Calculated properties

IrMg2O8SbSn [C2, #5]; HSE06; net moment per formula unit 0.00 μB
Co2NbPt [Fm-3m, #225]; r2SCAN (remark: another spin order may be lower); net moment 3.59 μB/formula unit
beta-manganese dioxide; PBE (remark: not the ground state); magnetic moment per formula unit 3.00 μB
ThGe [Fm-3m]; PBEsol; magnetic moment 0.00 μB/formula unit